At the r²SCAN+rVV10 level, Gd₂GeI₂ (P-3m1) shows an E_form of -1.39 eV per atom.
According to r2SCAN meta-GGA, VCrMnRu (F-43m) has an E_form of -0.21 eV per atom.
At the r²SCAN+rVV10 level, FrP (P2₁2₁2₁) shows an E_form of -0.50 eV per atom.
At the DFT (PBE) level, Ni2Si (Pnma) shows an E_form of -0.55 eV per atom. Experiment gives Ni2Si (Pnma) a formation enthalpy of -33.6 kcal/mol, or -0.486 eV/atom (298 K).
According to vdW-DF-cx, ZnBaSi₃P₄ (P2₁/m) has an E_form of -0.43 eV per atom.
At the r2SCAN meta-GGA level, Al₃PdLa (I4mm) shows an E_form of -0.75 eV per atom.
According to r²SCAN+U, alpha-cobalt(II) pyrophosphate has an E_form of -2.13 eV per atom.
At the r2SCAN meta-GGA level, Ga₃AuSc₂ (P3m1) shows an E_form of -0.75 eV per atom.
At the r²SCAN+U level, NiMgCuO₃ (Cm) shows an E_form of -1.67 eV per atom.
According to r2SCAN meta-GGA, OsRh7Ge4 (Pm) has an E_form of -0.35 eV per atom.
According to DFT-LDA, RhScLiSb (F-43m) has an E_form of -0.93 eV per atom.
According to PBE+D3, MoCeO₄Cl (Pc) has an E_form of -2.49 eV per atom.
At the r²SCAN+U level, CrCoNiO₄ (P4₁22) shows an E_form of -1.64 eV per atom.
At the PET-OMat-S (machine-learned potential) level, Cr3Al2C2 (Cmmm) (remark: not the ground state) shows an E_form of 0.19 eV per atom.
According to r²SCAN+rVV10, Pd₂BaGe (Pmmn) has an E_form of -0.70 eV per atom.
At the r²SCAN+rVV10 level, AuAg₂PSe₄ (I-4) shows an E_form of -0.04 eV per atom.